DFT results

We ran a hydrogen-like model (on r2SCAN+rVV10's band mass) on a Cu$_{i}$ center in rhombohedral HgGaSbTe (R3m) (remark: a hydrogen-like estimate) and found that its defect's donor level, below the conduction-band bottom is 0.00 eV and its defect's deepest level, from the nearer band edge is 0.00 eV.
When a Na$_{i}$ center in rhombohedral ordered MgTe$_{0.5}$Se$_{0.5}$ (R3m) is calculated with a hydrogen-like model (on r2SCAN+rVV10's band mass) (remark: a hydrogen-like estimate), the defect's donor level, below the conduction-band bottom is 0.06 eV and the defect's deepest level, from the nearer band edge is 0.06 eV.
We ran r2SCAN, against HSE06's band edges on a Cu$_{Mg}$ center in orthorhombic ordered Mg$_{0.5}$Zn$_{0.5}$O (Pna2$_{1}$) and found that its defect's donor level, below the conduction-band bottom is 2.55 eV, its depth of Cu's deepest level is 1.33 eV and its defect's acceptor level, above the valence-band top is 3.27 eV.
We ran r2SCAN, against HSE06's band edges on a Ca$_{In}$ center in rhombohedral In$_{6}$MoO$_{12}$ (R$\bar{3}$) and found that its defect's donor level, below the conduction-band bottom is 2.38 eV, its defect's deepest level, from the nearer band edge is 1.29 eV and its height of Ca's acceptor level above the valence-band top is 1.29 eV.
We ran r2SCAN, against HSE06's band edges on a F$_{i}$ center in trigonal Mg$_{2}$ZnO$_{3}$ (P$\bar{3}$m1) and found that its defect's donor level, below the conduction-band bottom is 2.28 eV, its defect's acceptor level, above the valence-band top is 2.69 eV and its defect's deepest level, from the nearer band edge is 2.28 eV.
We ran r2SCAN, against HSE06's band edges on an interstitial hydrogen atom in Ag₂CuTaTe₄ (P-42m) and found that its defect's donor level, below the conduction-band bottom is 1.32 eV, its defect's acceptor level, above the valence-band top is 0.85 eV, its defect's deepest level, from the nearer band edge is 0.85 eV and its formation energy of interstitial H⁺ at the valence-band top is 1.41 eV.
We ran a hydrogen-like model (on r2SCAN's band mass) on a H$_{i}$ center in tetragonal ordered Ba$_{0.875}$Sr$_{0.125}$TiO$_{3}$ (I4mm) (remark: a hydrogen-like estimate) and found that its defect's donor level, below the conduction-band bottom is 0.00 eV and its defect's deepest level, from the nearer band edge is 0.00 eV.
We ran r2SCAN, against HSE06's band edges on interstitial Rh in Sc2Se2S (C2/m) and found that its defect's donor level, below the conduction-band bottom is 0.45 eV, its defect's acceptor level, above the valence-band top is 1.44 eV and its defect's deepest level, from the nearer band edge is 0.64 eV.